CsCl-type CoGa by PBEsol → cell volume 23.25 Å³, number of formula units Z 1
LiVF3 (space group R3c, no. 161) by r2SCAN+U → cell volume (hexagonal axes) 326.4 Å³, number of atoms in the cell 30
Li2TlAlSe4 (space group I-4, no. 82) by PBEsol+D3(BJ) → cell volume (Z = 2) 381.8 Å³
CeMn2Ge4O12 (space group P4/nbm, no. 125) by r2SCAN+U → cell volume (Z = 2) 479.2 Å³
Cu3Ga5Sb2S6 (space group I-43m, no. 217) by r²SCAN → cell volume 1346 Å³, number of formula units Z 4
Rb2Tl3AgO2S (space group Pmm2, no. 25) by MACE-MPA-0 (machine-learned potential) → cell volume 275.2 Å³, number of formula units Z 1, volume per atom 30.58 Å³
Ba5SSe4 (space group Immm, no. 71) by r²SCAN → cell volume 719.1 Å³, number of formula units Z 2, volume per atom 35.95 Å³
rock-salt SrSe by r²SCAN → cell volume 247.4 Å³, number of atoms in the cell 8, volume per atom 30.92 Å³